Simulation summary

Compound & Space group & Functional & Result \\
\hline
rhombohedral Sc$_{4}$Pt$_{2}$PdNi & R$\bar{3}$m & DFT-PBEsol & unit-cell volume (hexagonal axes, 24 atoms) 404.9 Å³; volume per atom 16.87 Å³ \\
trigonal Pb$_{2}$CGe & P3m1 & DFT-r2SCAN & unit-cell volume (12 atoms) 299.5 Å³ \\
HfO2 & P42/nmc & MACE-MPA-0+D3(BJ) (machine-learned potential) & unit-cell volume 66.14 Å³; number of formula units Z 2 \\
fluorite-type PtSn$_{2}$ & Fm$\bar{3}$m & PET-OMAD-S (machine-learned potential) & unit-cell volume 268.2 Å³; number of formula units Z 4 \\
tetragonal calcium nickel nitride & P4$_{2}$/mmc & DFT-r2SCAN & unit-cell volume (6 atoms) 87.54 Å³ \\
monoclinic YAgS$_{2}$ & P2/m & DFT (LDA) & unit-cell volume 172.4 Å³; number of atoms in the cell 8 \\
tetragonal MnMo$_{3}$Co$_{4}$ & I4/mmm & DFT-r2SCAN & unit-cell volume 197.2 Å³; number of atoms in the cell 16 \\
cubic LiCu$_{3}$TiSe$_{4}$ & P$\bar{4}$3m & DFT-PBEsol & unit-cell volume (9 atoms) 179.5 Å³ \\
La2SnP & Cmcm & r²SCAN+rVV10 & unit-cell volume (Z = 4) 478.1 Å³ \\
trigonal GaInBN$_{3}$ & P3m1 & rev-vdW-DF2 & unit-cell volume 146.2 Å³; number of atoms in the cell 12 \\
monoclinic SrSiAs$_{2}$O$_{8}$ & C2/m & DFT-PBEsol & unit-cell volume (24 atoms) 300.4 Å³ \\
LiMgTa4O12 & Cmmm & DFT-r2SCAN & unit-cell volume (Z = 2) 414.0 Å³; volume per atom 11.50 Å³ \\
monoclinic Ga$_{3}$O$_{4}$ & C2/m & DFT-r2SCAN & unit-cell volume 319.5 Å³; number of atoms in the cell 28 \\
monoclinic FeTi$_{2}$Te$_{4}$ & C2/m & DFT-r2SCAN & unit-cell volume (Z = 2) 312.0 Å³ \\
tetragonal MoSiGe & I4mm & DFT-PBEsol & unit-cell volume (6 atoms) 84.24 Å³ \\
orthorhombic PdGeS & Pca2$_{1}$ & DFT-PBEsol & unit-cell volume (Z = 4) 201.3 Å³ \\